Crystal  Space group  Functional  Result
C3Hf2V  P21/m  PET-OMat-S (machine-learned potential)  unit-cell volume 136.2 Å³; number of atoms in the cell 12
C2Y3  P-3m1  r2SCAN+D4  unit-cell volume 105.2 Å³; number of formula units Z 1
BePtTa4  P4/nbm  PBE  unit-cell volume 196.6 Å³; number of formula units Z 2
CdNaP  P63/mmc  vdW-DF3-opt1  unit-cell volume 132.9 Å³; number of atoms in the cell 6
AuBi4In3  I-42m  r2SCAN+SOC  unit-cell volume (Z = 2) 599.2 Å³
TaPt2Al  P4/mmm  MACE-MPA-0 (machine-learned potential)  unit-cell volume 61.00 Å³; number of atoms in the cell 4
AsBe2Ge2P3  Pm  PET-OMat-S (machine-learned potential)  unit-cell volume 147.5 Å³; number of formula units Z 1
aluminium nitride (AlN)  P42/mnm  r2SCAN  unit-cell volume 86.61 Å³; number of formula units Z 4
Al3Ge3IO12Tl4  P-43n  r2SCAN  unit-cell volume (46 atoms) 906.2 Å³
elemental sulfur (S)  R-3  r2SCAN+D4  unit-cell volume (hexagonal axes, 18 atoms) 424.3 Å³; volume per atom 23.57 Å³
Ho2ReH6  Fm-3m  r2SCAN  unit-cell volume (Z = 4) 356.8 Å³; volume per atom 9.910 Å³
sodium plumbite (Na2PbO2)  I4/mmm  PBEsol  unit-cell volume 159.6 Å³; number of atoms in the cell 10
K2AgSbCl6  Fm-3m  PET-OMat-S (machine-learned potential)  unit-cell volume 1225 Å³; number of formula units Z 4
YScAl2O6  Pmn21  PBEsol  unit-cell volume 194.5 Å³; number of formula units Z 2; volume per atom 9.723 Å³
Ce3HfO8  C2/m  MACE-MPA-0+D3(BJ) (machine-learned potential)  unit-cell volume 304.5 Å³; number of atoms in the cell 24
Ga4ScV2  I4/mmm  r2SCAN  unit-cell volume 219.2 Å³; number of formula units Z 2